| Crystal | Space group | System | Method | Result |
|---|---|---|---|---|
| α-TaO(PO₄) | - | - | r2SCAN | peak center of the strongest Raman line 670 cm⁻¹; area % of the strongest Raman peak 52; Raman efficiency (strongest line) 790 ×10⁻⁹ per cm per sr; total Raman efficiency S_tot 1500 ×10⁻⁹ per cm per sr; orientationally averaged clamped-ion permittivity 3.72 |
| orthorhombic TiV₂B | Cmcm, #63 | - | r2SCAN | stiffness matrix element C44 16.7 GPa; stiffness matrix element C55 114 GPa; stiffness matrix element C66 89.7 GPa |
| tetragonal SrCaTe₄ | P4/nbm, #125 | at 300 K | r2SCAN+rVV10 | upper cut-off frequency enclosing 50% of the integrated spectral thermal conductivity κ(ω) for 100 nm grains 46 cm⁻¹; upper cut-off frequency enclosing 90% of the integrated spectral thermal conductivity κ(ω) for 100 nm grains 85 cm⁻¹ |
| orthorhombic CuAuIn | Imma, #74 | - | PET-OMat-S (machine-learned potential) | wavenumber of the lowest-lying optical phonon at the Brillouin zone centre (negative if imaginary) -29.66 cm⁻¹ |